At the r2SCAN+rVV10 level, FrRb2I3 (space group P-3m1, No. 164) shows a hull distance of 21 meV per atom, a mass density of 4.11 g/cm3 and a formation energy with SOC of -1.687 eV/atom. At the r²SCAN level, InAl3N4 (space group Cm) shows a hull distance of 85 meV per atom, a cohesive energy per atom of 5.20 eV/atom and a mass density of 4.50 g/cm3. According to r2SCAN+U, CaTiMo(PO4)3 (space group R3c) has a hull distance of 13 meV per atom and a mass density of 3.25 g/cm3. According to r2SCAN+rVV10, PtSeO3 (space group C2/m, No. 12) has a hull distance of 95 meV per atom, a cohesive energy per atom of 4.08 eV/atom, a mass density of 7.34 g/cm3 and a formation energy with SOC of -0.599 eV/atom. At the r2SCAN+rVV10 level, Li2(NH3)8Te2 (space group P-1, No. 2) shows a hull distance of 0.0 meV per atom, a cohesive energy per atom of 3.30 eV/atom, a mass density of 1.88 g/cm3 and a formation energy with SOC of -0.452 eV/atom. According to r²SCAN, BiCuS3 (space group Pnma, No. 62) has a hull distance of 108 meV per atom, a cohesive energy per atom of 3.23 eV/atom, a mass density of 5.40 g/cm3 and a formation energy with SOC of -0.169 eV/atom. According to r²SCAN, chenite Pb4Cu(SO4)2(OH)6 has a hull distance of 0.0 meV per atom, a cohesive energy per atom of 4.09 eV/atom, a mass density of 5.96 g/cm3 and a formation energy with SOC of -1.265 eV/atom. Experiment gives it a density of 5.98 g/cm³ (chenite). At the r2SCAN+rVV10 level, RbLiY2Se4 (space group Cmcm) shows a hull distance of 19 meV per atom, a cohesive energy per atom of 4.73 eV/atom and a mass density of 4.58 g/cm3.